Computed values

| Compound | Symmetry | Functional | Result | experiment |
|---|---|---|---|---|
| Fr2CoO3 | Cm | r²SCAN+U | density 6.44 g/cm³; energy above competing phases 22 meV/atom | - |
| antiperovskite Ni3ZnC | - | r2SCAN meta-GGA | density 8.10 g/cm³; cohesive energy 4.66 eV/atom; states at Fermi level 0.89 per eV per atom | - |
| AgAlWO5 | Cc | r2SCAN meta-GGA | density 6.43 g/cm³; energy above competing phases 61 meV/atom; cohesive energy 5.77 eV/atom | - |
| HfMoCP | P3m1 | DFT (PBEsol) | density 9.818 g/cm³; mean distance to the nearest neighbour 2.303 Å; lattice constant a 3.119 Å; lattice constant c 6.373 Å; mean distance from the P site to its 6 nearest neighbours 2.539 Å | - |
| Li5V2Mo3O10 | P1 | r²SCAN+U+rVV10 | density 5.04 g/cm³; energy above competing phases 59 meV/atom | - |
| tellurium(IV) oxide (TeO2) | I-42d | r²SCAN+D4 | density 6.14 g/cm³; energy above competing phases 86 meV/atom | TeO2 (tetragonal 422, P41212): density 5990 kg/m³ |
| NbReO6 | P-1 | r²SCAN+rVV10 | density 5.80 g/cm³; cohesive energy 6.15 eV/atom | - |
| Ca4Pd7As6 | Im-3m | r2SCAN meta-GGA | density 7.22 g/cm³; energy above competing phases 47 meV/atom; cohesive energy 4.04 eV/atom; states at Fermi level 0.68 per eV per atom | - |
| SnGe5Te3 | P3m1 | r²SCAN+rVV10 | density 5.80 g/cm³; energy above competing phases 94 meV/atom; cohesive energy 3.47 eV/atom; states at Fermi level 0.12 per eV per atom | - |
| magnesium hexafluorostannate (MgSnF6) | Fm-3m | r²SCAN+rVV10 | density 3.52 g/cm³; energy above competing phases 25 meV/atom; cohesive energy 4.51 eV/atom | - |
| K2CaSiTe4 | I-42m | r²SCAN+rVV10 | density 4.03 g/cm³; energy above competing phases 33 meV/atom; cohesive energy 3.40 eV/atom | - |
| MgRhGe | Pnma | r2SCAN meta-GGA | density 6.81 g/cm³; energy above competing phases -42 meV/atom; cohesive energy 4.28 eV/atom; states at Fermi level 0.38 per eV per atom | - |
| Rb7CaLu6F27 | Imm2 | r2SCAN meta-GGA | density 4.47 g/cm³; energy above competing phases 70 meV/atom; cohesive energy 5.25 eV/atom | - |
| Ba2BiF | P21/c | r2SCAN meta-GGA | density 5.82 g/cm³; energy above competing phases 77 meV/atom; cohesive energy 4.06 eV/atom | - |
| ordered Ta1.5Nb1.5Te4 | P-6 | r²SCAN+rVV10 | density 8.46 g/cm³; energy above competing phases 25 meV/atom; cohesive energy 5.12 eV/atom; states at Fermi level 0.44 per eV per atom | - |
| CuMn3Se4 | R3m | r2SCAN meta-GGA | density 5.70 g/cm³; energy above competing phases 34 meV/atom; cohesive energy 3.69 eV/atom; states at Fermi level 0.33 per eV per atom | - |
| lithium chromate(V) (Li3CrO4) | P-43m | r²SCAN+U | density 1.77 g/cm³; energy above competing phases 228 meV/atom | - |
| NiAs-type PtSn | P6_3/mmc | DFT (PBEsol) | density 13.00 g/cm³; mean distance to the nearest neighbour 2.730 Å; lattice constant a 4.128 Å; lattice constant c 5.434 Å; mean distance from the Pt site to its 8 nearest neighbours 2.737 Å | density 13.18 g/cm³ (niggliite, nickeline group), a = 4.111, c = 5.439 Å (NiAs type (B8), X-ray diffraction) |
| Ba2As | R-3m | r²SCAN+rVV10 | density 3.84 g/cm³; energy above competing phases 60 meV/atom; cohesive energy 3.59 eV/atom; states at Fermi level 0.26 per eV per atom | - |
| SrAgAl | P213 | r2SCAN meta-GGA | density 4.49 g/cm³; cohesive energy 3.00 eV/atom; states at Fermi level 0.33 per eV per atom | - |
| Nb2BAs | P-6m2 | r2SCAN meta-GGA | density 7.21 g/cm³; cohesive energy 5.84 eV/atom; states at Fermi level 0.552 per eV per atom | - |
| Mg3BeB5 | P-62m | DFT (PBE) | density 2.46 g/cm³; energy above competing phases 149 meV/atom; cohesive energy 4.35 eV/atom; states at Fermi level 0.27 per eV per atom | - |
| TbOs2SiC | Cmcm | r2SCAN meta-GGA | density 12.68 g/cm³; energy above competing phases -30 meV/atom; states at Fermi level 0.41 per eV per atom | - |
| LaRu2As2 | I4/mmm | r2SCAN meta-GGA | density 8.52 g/cm³; energy above competing phases 1 meV/atom; states at Fermi level 0.47 per eV per atom | - |